When InGaSe2 (indium gallium selenide) (space group #186) is calculated with r2SCAN+rVV10, the total magnetic moment per formula unit is 0.00 μB. When SrSi2S5 (space group #122) is calculated with DFT (r2SCAN), the total magnetic moment per formula unit is 0.00 μB.